Pt2AuB2 (I4/mmm, tetragonal); r2SCAN meta-GGA; real part of the dielectric constant at a wavelength of 633 nm 11; optical dielectric constant (imaginary part, 633 nm) 13
Pm2Sm3PuN6 (C2/m, monoclinic); r2SCAN meta-GGA (remark: 4f levels left out); calculated electronic band gap Eg with SOC included 0.00 eV
HfZrV2S4Se4 (C2/m, monoclinic); PBEsol+DMFT; largest persistent d-electron local moment in the paramagnet 1.038 μ_B; largest instantaneous d-shell magnetic moment 1.977 μ_B; ratio of the quasiparticle effective mass to the band mass 2.027
Gd2NBr3 (P-1, triclinic); r2SCAN+rVV10; 45 component of the elastic stiffness tensor in Voigt notation -4.7 GPa; 46 component of the elastic stiffness tensor in Voigt notation -4.7 GPa; 56 component of the elastic stiffness tensor in Voigt notation -7.3 GPa
Nb5Ga2Ge (I4/mcm); r2SCAN meta-GGA; mean imaginary dielectric constant ε₂ due to interband transitions at wavelengths of 800 to 2500 nm 40
Lu5Cu4Zr10N20 (C2/m); r2SCAN meta-GGA (remark: the magnetic order is undecided); largest site-resolved magnetic moment 0.10 μ_B; magnetisation μ0M 0.01 T; unsigned degree of spin polarisation at EF 47 %
RbBaPaS4 (I4mm, tetragonal); r2SCAN+rVV10; electron effective mass in the ab plane 1.8 m₀
C7H3NO6U (P2_1/c, monoclinic); r2SCAN+rVV10; cell volume per atom 12.9 Å^3/atom
Ca2PbCoCl8 (P2/m); HSE06 hybrid DFT; calculated band-gap energy 3.87 eV
ScSnTaO6 (P4_2nm, tetragonal); r2SCAN meta-GGA; ΔEf -2.91 eV atom⁻¹
Cu2O (Pn-3m), Cl on O's site next to Mg on Cu's site; r2SCAN meta-GGA (remark: Cl_O–Mg_Cu can rearrange into a lower defect; the host may rearrange around Cl_O(-1)); complex binding energy (> 0 is attractive) for Cl_O (q = -1) + Mg_Cu (q = 0) -> (Cl_O-Mg_Cu) (q = -1) 0.59 eV
HfZrSi4C6 (Cm, monoclinic), biaxially strained by +2% in the (001) plane; TASK; calculated minimum direct energy gap 0.981 eV